Computed values

Within r²SCAN, hcp Zn (P63/mmc) is found to have a cell volume V of 28.49 Å³ and a number of atoms in the cell of 2.

ScSbSe2Te (Cm, no. 8) was studied in r²SCAN+D3(BJ), where its cell volume equals 550.7 Å³ and its number of atoms in the cell equals 20.

Within LDA, Co3Pd4 (C2/m, no. 12) is found to have a cell volume V (Z = 2) of 176.5 Å³ and a volume per atom of 12.61 Å³.

HfV3O8 (Pmmm, no. 47) was studied in PBEsol, where its volume of the conventional unit cell equals 124.9 Å³ and its number of atoms in the cell equals 12.

Within PBE+U, BaSrV2O6 (P63/mmc, no. 194) is found to have a cell volume V (20 atoms) of 261.0 Å³.

anti-CdI2-type Ag2O was studied in PET-MAD-S 1.6 (machine-learned potential), where its unit-cell volume equals 42.44 Å³, its number of formula units Z equals 1 and its volume per atom equals 14.15 Å³.

Within PBEsol, Nb5Mn4Rh (P4/mmm, no. 123) is found to have a cell volume of 142.1 Å³ and a number of atoms in the cell of 10.

Within r²SCAN, cubic perovskite SrHfO3 is found to have a unit cell volume (Z = 1) of 69.22 Å³.

Within r²SCAN+rVV10, ZrNiBi (Cmcm) is found to have a unit cell volume of 262.7 Å³ and a number of atoms in the cell of 12.

Within r²SCAN, Sr5Pt2 (C2/c, no. 15) is found to have a conventional cell volume (Z = 4) of 994.6 Å³.

trigonal Se (P3121, no. 152) was studied in PBE, where its volume of the conventional unit cell (3 atoms) equals 88.91 Å³.

AgInGeO4 (I-4, no. 82) was studied in r²SCAN, where its unit cell volume (Z = 2) equals 229.6 Å³ and its volume per atom equals 16.40 Å³.